Rb$_{3}$U$_{2}$Ge$_{2}$O$_{11}$ (P2$_{1}$/c, monoclinic) | r²SCAN+U shifted to the HSE06 gap | refractive index at 589 nm (at 7° from a): 1.76 | refractive index at 589 nm (along b): 1.76 | refractive index at 589 nm (nearly perpendicular to the ab plane): 1.81
C$_{10}$H$_{19}$Br$_{2}$N$_{3}$ (P2$_{1}$, monoclinic) | r²SCAN+rVV10 shifted to the HSE06 gap | refractive index at 589 nm (at 23° from c): 1.68 | refractive index at 589 nm (along b): 1.71 | refractive index at 589 nm (at 33° from a): 1.76
LiCdInSe$_{3}$ (Cm, monoclinic) | r²SCAN+rVV10 shifted to the HSE06 gap | refractive index at 589 nm (at 52° from a): 2.64 | refractive index at 589 nm (along b): 2.67 | refractive index at 589 nm (at 27° from c): 2.68
Cs$_{2}$Mn$_{3}$S$_{4}$ (Ibam, orthorhombic) | r²SCAN+rVV10 shifted to the HSE06 gap | refractive index at 589 nm (along a): 2.25 | refractive index at 589 nm (along b): 2.24 | refractive index at 589 nm (along c): 2.13
BaSr$_{2}$CaSb$_{2}$O (I4mm, tetragonal) | r²SCAN+rVV10 shifted to the HSE06 gap | refractive index at 589 nm (across c): 3.20 | refractive index at 589 nm (along c): 3.19
Cs$_{3}$PmSb$_{2}$O$_{6}$ (P$\bar{3}$m1, trigonal) | r²SCAN shifted to the HSE06 gap | refractive index at 589 nm (across c): 1.96 | refractive index at 589 nm (along c): 1.88
Ba$_{2}$CaCu$_{3}$F$_{14}$ (C2/c, monoclinic) | r²SCAN shifted to the HSE06 gap | refractive index at 589 nm (at 3° from b): 4.29 | refractive index at 589 nm (at 36° from c): 3.83 | refractive index at 589 nm (at 38° from a): 1.68
C$_{32}$H$_{26}$O$_{8}$ (P$\bar{1}$, triclinic) | r²SCAN+rVV10 shifted to the HSE06 gap | refractive index at 589 nm (at 18° from c): 1.75 | refractive index at 589 nm (at 33° from a): 1.98 | refractive index at 589 nm (at 51° from b): 2.13
LiCe$_{3}$SiS$_{7}$ (P6$_{3}$, hexagonal) | r²SCAN shifted to the HSE06 gap | refractive index at 589 nm (across c): 2.39 | refractive index at 589 nm (along c): 2.40
Ge$_{2}$BrF$_{4}$ (C2, monoclinic) | r²SCAN+rVV10 shifted to the HSE06 gap | refractive index at 589 nm (along b): 1.80 | refractive index at 589 nm (at 20° from a): 1.81 | refractive index at 589 nm (at 31° from c): 1.86
MgCoP4O12 (C2/c) | r²SCAN+U shifted to the HSE06 gap | refractive index at 589 nm (nearly perpendicular to the bc plane): 1.61 | refractive index at 589 nm (along b): 1.62 | refractive index at 589 nm (at 9° from c): 1.64
Ba$_{2}$SrWO$_{6}$ (P2$_{1}$/c, monoclinic) | r²SCAN shifted to the HSE06 gap | refractive index at 589 nm (along b): 2.07 | refractive index at 589 nm (nearly perpendicular to the ab plane): 2.07 | refractive index at 589 nm (at 9° from a): 2.08
rubidium tetrafluoroborate (Cmcm, orthorhombic) | r²SCAN shifted to the HSE06 gap | refractive index at 589 nm (along a): 1.31 | refractive index at 589 nm (along b): 1.32 | refractive index at 589 nm (along c): 1.31; vs experiment: RbBF4 (Pnma): refractive index = 1.333 (at 589 nm)
BaCa$_{3}$Si$_{10}$O$_{6}$N$_{12}$ (P1, triclinic) | r²SCAN shifted to the HSE06 gap | refractive index at 589 nm (at 55° from a): 1.88 | refractive index at 589 nm (at 30° from c): 1.89 | refractive index at 589 nm (at 37° from a): 1.91
NiPt(NH$_{3}$)$_{4}$(C$_{2}$O$_{4}$)$_{2}$·4H$_{2}$O (I222, orthorhombic) | r²SCAN+U+rVV10 shifted to the HSE06 gap | refractive index at 589 nm (along a): 1.54 | refractive index at 589 nm (along b): 1.59 | refractive index at 589 nm (along c): 1.72
Li$_{2}$MgSiS$_{4}$ (Pmn2$_{1}$, orthorhombic) | r²SCAN shifted to the HSE06 gap | refractive index at 589 nm (along a): 2.06 | refractive index at 589 nm (along b): 2.05 | refractive index at 589 nm (along c): 2.07